First-principles data

formula & symmetry & theory & result \\
\hline
C$_4$H$_6$N$_2$S$_2$Pb & Pmmn & r2SCAN+rVV10+SOC & conventional cell volume (30 atoms) 418.1 Å³; volume per atom 13.94 Å³ \\
Pb$_2$LuTaO$_6$ & I4/m & HSE06 & unit cell volume 280.8 Å³; number of formula units Z 2 \\
alpha-quartz SiO2 & P3221 & non-SCC DFTB (tight binding) & volume of the conventional unit cell 110.7 Å³; number of atoms in the cell 9 \\
CsK$_2$OCl & P4/mbm & PBEsol & unit cell volume 292.5 Å³; number of formula units Z 2 \\
BaCuTeF & P4/nmm & vdW-DF2 & volume of the unit cell (8 atoms) 203.4 Å³; volume per atom 25.43 Å³ \\
chalcopyrite CuInSe2 & I-42d & PBEsol & unit cell volume (16 atoms) 386.1 Å³; volume per atom 24.13 Å³ \\
8H-ZnS & P63mc & HISS & unit cell volume 313.3 Å³; number of atoms in the cell 16 \\
SrSn3Cl8 & Pm-3m & r2SCAN+rVV10 & cell volume V 326.5 Å³; number of formula units Z 1 \\
La$_2$PtGe & P2$_1$/m & r²SCAN & volume of the conventional unit cell (Z = 2) 214.1 Å³ \\
ScCu2Si2 & I4/mmm & SCAN & unit cell volume 142.7 Å³; number of formula units Z 2 \\
HgGa & Aem2 & r²SCAN & unit cell volume 367.9 Å³; number of atoms in the cell 16 \\
ZrTa$_2$GaC$_2$ & P6$_3$mc & MACE-MPA-0 (machine-learned potential) & unit cell volume (Z = 2) 166.2 Å³; volume per atom 13.85 Å³ \\